r²SCAN gives InHf2NbO8 (#1) a conventional cell volume of 138.1 Å³ and a number of atoms in the cell of 12.
GGA-PBEsol gives AgHg2InSe2S2 (#8) a conventional cell volume of 419.7 Å³ and a number of atoms in the cell of 16.
r²SCAN gives Nb6Fe16Al4Si3 (#139) a conventional cell volume of 770.2 Å³ and a number of formula units Z of 2.
r²SCAN gives Ti6MnGe (#12) a conventional cell volume of 1016 Å³ and a number of atoms in the cell of 64.
BEEF-vdW predicts that WRu8 (#139) has a conventional cell volume of 256.1 Å³ and a number of formula units Z of 2.
r²SCAN predicts that BaSWO6 (#143) has a conventional cell volume (Z = 1) of 140.9 Å³ and a volume per atom of 15.66 Å³.
GGA-PBE gives AgIn (#156) a conventional cell volume (4 atoms) of 87.84 Å³.
GGA-PBEsol predicts that D019 Ti3In (P63/mmc) has a conventional cell volume of 139.7 Å³, a number of atoms in the cell of 8 and a volume per atom of 17.46 Å³.
B3LYP predicts that perite (PbBiO2Cl) has a conventional cell volume of 422.0 Å³, a number of atoms in the cell of 20 and a volume per atom of 21.10 Å³.
PET-OMat-S+D3(BJ) (machine-learned potential) gives MoSTe (#160) a conventional cell volume (hexagonal axes) of 183.1 Å³ and a number of formula units Z of 3.
r²SCAN predicts that Ti4Ga (I4/m) has a conventional cell volume of 166.0 Å³, a number of atoms in the cell of 10 and a volume per atom of 16.60 Å³.
r²SCAN gives Li4Ag3 (I4/mmm) a conventional cell volume (Z = 2) of 219.7 Å³.
r²SCAN gives MgWSiN4 (#148) a conventional cell volume (hexagonal axes) of 1641 Å³ and a number of formula units Z of 18.
r²SCAN gives TlInO2 (#46) a conventional cell volume (16 atoms) of 297.0 Å³.
r²SCAN predicts that Ta8Ir (#139) has a conventional cell volume (Z = 2) of 314.2 Å³.
r²SCAN gives Sc12Ni6In (Im-3) a conventional cell volume of 733.8 Å³, a number of formula units Z of 2 and a volume per atom of 19.31 Å³.